| formula | symmetry | case | method | remark | result | experiment |
|---|---|---|---|---|---|---|
| zinc blende gallium nitride | - | Ga_N, at the defect's most favorable μ limit | r²SCAN with HSE06 band edges | further charges may be stable | formation energy (EF = Eg/2) 5.83 eV | - |
| La2Be2O5 (lanthanum beryllate) | C2/c | - | r2SCAN | - | mass density 6.07 g/cm3; energy above the convex hull of competing phases 10 meV atom⁻¹; atomization energy per atom 6.66 eV per atom | density = 6.061 g/cm³ (monoclinic, single crystal, X-ray density, X-ray diffraction) |
| SrS2 (strontium disulfide) | I4/mcm | N_S | r²SCAN with HSE06 band edges | - | number of unpaired electrons in the +1 charge state 2; number of unpaired electrons in the 0 charge state 1; number of unpaired electrons in the -1 charge state 0.00 | - |
| La1 Na1 Te3 Zn1 | Cmcm | - | r²SCAN+rVV10 | - | Bader volume averaged over Na sites 11.2 Å³; Bader volume averaged over La sites 23.1 Å³; Bader volume averaged over Zn sites 16.9 Å³; Bader volume averaged over Te sites 47.3 Å³ | - |
| N4 Sr1 Ta2 | Cmcm | hole carriers | r²SCAN+SOC | The undoped crystal's own electrons and holes change the coefficient by 10 μV/K or more up to 10¹⁸ per cm³ at 600 K and up to 10¹⁹ at 900 K, and the second set's often at heavier doping and lower temperature too. Those values, of which some even have their sign reversed, hang on the gap, and on giving electrons and holes the same relaxation time. r2SCAN usually makes a gap too narrow. HSE06 gives these bands a gap of 1.15 eV | thermopower at room temperature for a doping level of 1e+18 cm⁻³ 609 uV/K; thermopower at room temperature for a doping level of 1e+19 cm⁻³ 415 uV/K; thermopower at room temperature for a doping level of 1e+20 cm⁻³ 240 uV/K; thermopower at room temperature for a doping level of 1e+21 cm⁻³ 100 uV/K | - |
| Ag2 Ge1 Hg1 Se2 Te2 | Fmm2 | - | r²SCAN+rVV10 | has imaginary modes; may be too low, without LO-TO splitting | maximum phonon wavenumber 252 cm-1 | - |
| ordered Hg0.25Cd0.75Te | I-42m | Fe_Cd, 2b position, fractional coordinates 0, 0, 0.5, optimal growth conditions for forming the defect | r²SCAN+rVV10 with HSE06 band edges | - | formation energy (EF = Eg/2) 0.45 eV | - |
| Al4 Au1 Ba2 Pd1 | Amm2 | - | r2SCAN | - | shear modulus G 29.0 GPa; Young's modulus E 73.7 GPa; Poisson ratio 0.27; mass density 5.68 g/cm3; bulk modulus 52.5 GPa; universal anisotropy factor AU 0.83 | - |
| In1 La1 S3 | Pnma | In_S, direct coordinates 0.35 0.25 0.51, Wyckoff symbol 4c | r²SCAN with HSE06 band edges | further charges may be stable | luminescence band width at room temperature for capture of a hole by the defect with charge +2 0.36 eV | - |
| ScAlCO(01-12) on TiNb3O6(11-20) | - | - | r²SCAN+rVV10 with HSE06 band edges | - | valence-band edge of ScAlCO above that of TiNb3O6 0.94 eV; conduction-band edge of ScAlCO above that of TiNb3O6 0.76 eV | - |
| Ag1 Hf2 N1 Sc1 | P4/mmm | - | r2SCAN | - | average Sc Bader charge 1.51 e; average Hf Bader charge 1.37 e; average Ag Bader charge -2.11 e; average N Bader charge -2.12 e | - |
| Al1 Au2 Pd1 | Fmmm | - | r2SCAN | - | intensity reflection coefficient at 450 nm 53 %; intensity reflection coefficient at 550 nm 56 %; intensity reflection coefficient at 633 nm 64 %; intensity reflection coefficient at 650 nm 65 % | - |
| Ba3 Br2 P1 | Fddd | - | r²SCAN+rVV10 | - | Ba-5d N(EF) per eV per Ba atom 0.66; P-3p N(EF) per eV per P atom 0.043; Br-4p N(EF) per eV per Br atom 0.025 | - |
| ZrGe2(021)/RbLaSe2(0001) stack | - | - | r²SCAN+rVV10 | this method failed a lab check: work of separation | separation work 0.27 J/m² | - |
| La1 Np1 Rb2 S4 | P2/m | - | r²SCAN+rVV10 | - | 4p-projected electron count per Rb site in the occupied bands 6.0; occupied Rb 4p band center relative to the valence band maximum -11.71 eV; 5d-projected electron count per La site in the occupied bands 1.7; 4f-projected electron count per La site in the occupied bands 0.2; occupied La 4f band center relative to the valence band maximum -2.46 eV; 6d-projected electron count per Np site in the occupied bands 1.8 | - |
| ordered In0.5Al0.5Sb | P-4m2 | V_Al, at the defect's most favorable μ limit | r²SCAN+rVV10 with HSE06 band edges | further charges may be stable | defect formation energy at the valence band maximum (q = +3) 2.34 eV; defect formation energy at the valence band maximum (q = +2) 2.52 eV; defect formation energy at the valence band maximum (q = +1) 1.92 eV; defect formation energy at the valence band maximum (q = 0) 2.44 eV; defect formation energy at the valence band maximum (q = -1) 2.81 eV; defect formation energy at the valence band maximum (q = -2) 3.22 eV | - |
| Ca2 Cu1 P3 Zn2 | P63/mmc | - | r2SCAN | - | incompressibility 77 GPa | - |
| Na3 Pu1 Rh2 S6 | C2/m | - | r2SCAN | - | abs(m_spin) on Pu (SOC) 4.32 μB | - |
| H12 Mo1 N4 O4 Pd1 | I41/amd | - | r²SCAN+rVV10 | - | modulus of the oxygen nuclear quadrupole coupling e²Qq/h 0.698 MHz; frequency of the uppermost O NQR line 0.208 MHz; principal EFG component Vzz at the N site -2.77 ×10²¹ V/m²; N-site field-gradient asymmetry parameter 0.10; modulus of the nitrogen nuclear quadrupole coupling e²Qq/h 1.37 MHz; frequency of the uppermost N NQR line 1.06 MHz | - |
| HoMg(100) contact on PbZrO3(001) | - | - | r²SCAN+rVV10 with HSE06 band edges | this method failed a lab check: a barrier's change between two metals on one substrate; 4f levels left out | electron barrier height 0.41 eV; hole barrier height 3.12 eV | - |
| Ag1 Al2 Cu1 Te4 | I-42m | at 300 kelvin | r²SCAN+rVV10 | - | lattice thermal conductivity along the a axis 4.2 W m⁻¹ K⁻¹; b-direction phonon thermal conductivity kph 4.2 W m⁻¹ K⁻¹; lattice thermal conductivity along the c axis 3.0 W m⁻¹ K⁻¹ | - |
| CsCuSeBr6 | C2 | - | HSE06 | - | calculated E_gap 1.8 eV | - |
| Cu2 K1 P2 Th1 | P-3m1 | - | r2SCAN | - | intensity reflection coefficient at 450 nm 34 %; intensity reflection coefficient at 550 nm 33 %; intensity reflection coefficient at 633 nm 34 %; intensity reflection coefficient at 650 nm 38 % | - |
| ordered Mg0.75Zn0.25O | Cmmm | Li_Zn | r²SCAN with HSE06 band edges | further charges may be stable | number of unpaired electrons in the 0 charge state 1; number of unpaired electrons in the -1 charge state 0.00 | - |